First-principles data

Within DFT (r2SCAN), MnCoNi6 (P4/mmm) is found to have a magnetic moment per formula unit of 10.13 μB. Within DFT (r2SCAN), Mg3Ti2N4 (P-3m1, no. 164) is found to have a magnetic moment per formula unit of 0.00 μB. Within DFT (r2SCAN), MnCo2Ga3 (P4/mmm, no. 123) (remark: other calculations of this phase find no net moment) is found to have a magnetic moment per formula unit of 2.57 μB. Within r2SCANh, Pb7HfSn8Te16 (P1, no. 1) is found to have a magnetic moment per formula unit of 0.00 μB. Within r2SCAN+rVV10, SrPb2Cl6 (P-62m, no. 189) is found to have a magnetic moment per formula unit of 0.00 μB. LaMg4Zn2 (Cmmm, no. 65) was studied in DFT (r2SCAN), where its magnetic moment per formula unit equals 0.00 μB. Within AM05, VRuFePt (Pmmm, no. 47) (remark: doubtful) is found to have a magnetic moment per formula unit of 1.87 μB. Within DFT (r2SCAN), Ba3Pb2Bi2O12 (P4/mmm, no. 123) is found to have a magnetic moment per formula unit of 0.00 μB. Within DFT (r2SCAN), FeTe (I-4m2) is found to have a magnetic moment per formula unit of 0.00 μB. Within r2SCAN+D4, Bi3O4I (P4/mmm, no. 123) is found to have a magnetic moment per formula unit of 0.00 μB. Within r2SCAN+U+rVV10, V(BF4)2 (C2/m) is found to have a magnetic moment per formula unit of 3.00 μB. Within DFT (r2SCAN), (NH4)3MgZn4In2F15 (C2, no. 5) is found to have a magnetic moment per formula unit of 0.00 μB. Within DFT (r2SCAN), Rb2LaIO6 (R-3m, no. 166) is found to have a magnetic moment per formula unit of 0.00 μB. MgCoO2 (Cm, no. 8) was studied in DFT (LDA), where its magnetic moment per formula unit equals 0.00 μB. Within r2SCAN+U, MnV2F6 (C2/m, no. 12) is found to have a magnetic moment per formula unit of 0.00 μB. Sr2Ni3N2 (Cmce) was studied in DFT (r2SCAN), where its magnetic moment per formula unit equals 0.00 μB.